First-principles data

Br2CaPbSe2Tl2 [R3m], under +3.6% shear between [0001] and [11-20]; HSE06 hybrid DFT; calculated band gap E_g 1.66 eV
LaNiO6RuSr [Pc]; r2SCAN meta-GGA; calculated band gap E_g 1.29 eV
HfMg2N4Zr [P2/m], biaxially strained by +2% in the (001) plane, cell otherwise fixed; r2SCAN meta-GGA; calculated band gap E_g 1.47 eV
LiPdScSn [F-43m]; HSE06 hybrid DFT; calculated band gap E_g 0.60 eV
CuScTiS4 [Imma]; r2SCAN meta-GGA; calculated band gap E_g 0.00 eV
CoIr2Pt [R3m], (11-20) surface plane, 5.4 Å thick; HSE06 hybrid DFT; calculated band gap E_g 0.00 eV
Hf2S [P63/mmc]; r2SCAN meta-GGA; calculated band gap E_g 0.00 eV
O2Sr [Pna21]; DFT-LDA; calculated band gap E_g 3.18 eV
OTiY [P4/nmm]; HSE06 hybrid DFT; calculated band gap E_g 0.00 eV
GaAlSb2 [P-4m2]; TASK; calculated band gap E_g 1.13 eV
double perovskite La2LiMoO6; r²SCAN+U; calculated band gap E_g 1.30 eV
As2GeO7 [P21/c]; HSE06 hybrid DFT; calculated band gap E_g 4.58 eV